DFT results

Q: What does DFT (PBEsol) give for ordered W₀.₅Mo₀.₅Si in Imm2?
A: The volume of the unit cell is 116.8 Å³ and the number of atoms in the cell is 8.

Q: What does r2SCAN meta-GGA give for YNiIn2 in Cmcm?
A: The volume of the unit cell (Z = 4) is 329.5 Å³ and the volume per atom is 20.59 Å³.

Task: estimate the r2SCAN meta-GGA result for AgHf₄₄B₉₀ in Cmmm.
Answer: volume of the unit cell (Z = 2) 2673 Å³ and volume per atom 9.900 Å³

Task: estimate the DFT (PBEsol) result for Cu3PSb in P-6m2.
Answer: volume of the unit cell (Z = 1) 92.19 Å³ and volume per atom 18.44 Å³

Task: estimate the HSE06 hybrid DFT result for AlW₆Mo in R3̄m.
Answer: volume of the unit cell (hexagonal axes, 24 atoms) 374.4 Å³

Task: estimate the r2SCAN meta-GGA result for PbK₆O₅ in I4mm.
Answer: volume of the unit cell 447.4 Å³, number of formula units Z 2 and volume per atom 18.64 Å³

Q: What does DFT (PBEsol) give for CaLaPdZn2 in C2?
A: The volume of the unit cell (Z = 2) is 217.0 Å³.

Q: What does PET-OMat-S (machine-learned potential) give for TiZrGeSi₃ in C2?
A: The volume of the unit cell is 192.0 Å³ and the number of formula units Z is 2.

Task: estimate the r2SCAN meta-GGA result for NbAgSeS₂ in Cmc2₁.
Answer: volume of the unit cell (Z = 4) 385.3 Å³ and volume per atom 19.27 Å³

Q: What does DFT (PBEsol) give for GaTi₃C in Pm3̄m?
A: The volume of the unit cell is 69.80 Å³, the number of atoms in the cell is 5 and the volume per atom is 13.96 Å³.

Q: What does DFT-LDA give for LaSF in P4/nmm?
A: The volume of the unit cell (6 atoms) is 107.8 Å³.

Task: estimate the HSE06 hybrid DFT result for HfKRbCl₆ in I4̄.
Answer: volume of the unit cell 554.1 Å³, number of formula units Z 2 and volume per atom 30.78 Å³